Simulation summary

r2SCAN+rVV10 run on K2Mg2S3 (C2/c, #15) finished: electron occupation of the 3p subshell per potassium atom = 6.0, band center ε_3p − E_VBM of occupied K states = -12.75 eV, electron occupation of the 3p subshell per sulfur atom = 5.4, band center ε_3p − E_VBM of occupied S states = -1.20 eV
DFT (r2SCAN) run on Sc2O (P4_2/mnm, #136) finished: theoretical density = 3.82 g cm⁻³, energy above the convex hull of competing phases = 58 meV/atom, cohesive energy Ec = 5.72 eV atom⁻¹, N(EF) = 0.71 per eV per atom
DFT (r2SCAN) run on SrPd4Zn8 (I4/mmm) finished: E_f = -0.4 eV atom⁻¹
DFT (r2SCAN) run on Sc4In2O9 (P-3c1) finished: theoretical density = 5.09 g cm⁻³, energy above the convex hull of competing phases = 45 meV/atom, cohesive energy Ec = 6.23 eV atom⁻¹
DFT (r2SCAN) run on SrPdF4 (I4/mcm, #140), neutral vacancy on the Pd sublattice (VPd), Pd-rich finished: formation energy = 2.7 eV
DFT (r2SCAN) run on Ti3O (P312, #149), at 600 K (remark: metallic, and in good metals electrons carry most of the heat; the lattice part leaves out scattering by electrons, so may be too high) finished: κph ∥ a = 7.2 W m-1 K-1, lattice contribution to the b-axis thermal conductivity = 7.2 W m-1 K-1, c-axis phonon thermal conductivity kph = 8.7 W m-1 K-1
r2SCAN+SOC run on rhombohedral Ca3SiO5 (R3m) finished: bandgap (r2SCAN, SOC included) = 4.29 eV
DFT (r2SCAN) run on B2 CoAl (Pm-3m), dilute Ba solute (remark: it replaces Al) finished: ΔH_sol at saturation = 7.12 eV, ΔV = 18.9 Å³ per solute atom
DFT (r2SCAN) run on A15 Zr3Au (Pm-3n, #223) finished: E_f = -0.4 eV atom⁻¹
r2SCAN+rVV10 and r2SCAN run on Ba2SrBi2 (Cmc21) finished: Fröhlich α (electrons) = 1.17, polaron binding energy for electrons = 14 meV, electron polaron effective mass = 0.42 m₀, average LO phonon energy = 12 meV
DFT (r2SCAN) run on ScMgCu2Ga2 (P-3m1, #164) finished: PDOS(EF) of scandium 3d orbitals per eV per atom of Sc = 0.88, PDOS(EF) of copper 3d orbitals per eV per atom of Cu = 0.13, PDOS(EF) of gallium 4s orbitals per eV per atom of Ga = 0.022, PDOS(EF) of gallium 4p orbitals per eV per atom of Ga = 0.50
DFT-PBEsol run on BaGd2O3 (P-3m1, #164) (remark: not the ground state) finished: lowest zone-center optical phonon frequency (negative if imaginary) = 86.53 cm⁻¹
DFT (r2SCAN) run on Eu2AlTiO6 (P2_1/c, #14) finished: net spin moment = 1.3 μB/atom
r2SCAN+DMFT at 600 K with a fixed double counting run on HfTi3As2 (I4mm) finished: percentage of magnetic-ion-derived states at the poorer edge of the DMFT gap Eg, reported as 0 if Eg is zero or set by a wide band = 0.00 %
r2SCAN+rVV10 run on BaMo4Sb2O16 (C2/c) finished: modulus of rigidity (G) = 21 GPa, Young's modulus (Y) = 52 GPa
DFT (r2SCAN) run on TiFe4Al8 (I4/mmm, #139) finished: mean ε2 over 800–2500 nm (interband only, no Drude term) = 36
DFT (r2SCAN) run on Ta2Co (I4/mcm, #140), at 600 K (remark: metallic, and in good metals electrons carry most of the heat; by r2SCAN, their part is 15 W/(m K) at 300 K; the lattice part leaves out scattering by electrons, so may be too high) finished: lattice thermal conductivity = 9.1 W m-1 K-1, isotopically pure lattice thermal conductivity = 9.1 W m-1 K-1, κL at 100 nm grain size = 6.3 W m-1 K-1, lattice component of thermal diffusivity = 3.4 mm²/s, isochoric heat capacity Cv = 2.67 MJ/(m³ K), heat-capacity-weighted mean anharmonic linewidth relative to frequency (%) = 1.2
r2SCAN+rVV10 run on LiPd2Au9 (P-3m1) finished: average volume per atom = 16 A^3/atom
HSE06+SOC run on Cu2TiTe3 (C2/m, #12) finished: electron band mass = 0.88 m₀
DFT (r2SCAN) run on Mg(BF4)F (C2/c, #15) finished: electron band mass = 0.62 m₀
r2SCAN with HSE06 band edges run on chalcopyrite CuGaSe2 (I-42d), Se on Ga's site finished: zero-phonon line for hole capture in charge state -1 = 0.85 eV, Franck-Condon shift dFC for capture of a hole by a center of charge -1 = 0.11 eV, photoluminescence peak energy for radiative recombination of a valence-band hole with the defect in charge state -1 = 0.73 eV, full width at half maximum of the emission band at 300 K for hole capture at charge -1 = 0.18 eV
r2SCAN+SOC run on NdAsO4 (I41/a), electrons finished: Seebeck coefficient α for a doping density of 1e+18/cm³ at 600 K = -700 uV/K, Seebeck coefficient α for a doping density of 1e+19/cm³ at 600 K = -503 uV/K, Seebeck coefficient α for a doping density of 1e+20/cm³ at 600 K = -317 uV/K, Seebeck coefficient α for a doping density of 1e+21/cm³ at 600 K = -152 uV/K
r2SCAN+rVV10 run on C4H14ClErO9 (C2/c, #15) finished: elastic constant C46 = 7.2 GPa
DFT (r2SCAN) run on HfZrTiIr (Imm2, #44) finished: ⟨q_Bader⟩(Hf) = 0.98 e, ⟨q_Bader⟩(Zr) = 0.79 e, ⟨q_Bader⟩(Ti) = 0.73 e, ⟨q_Bader⟩(Ir) = -2.49 e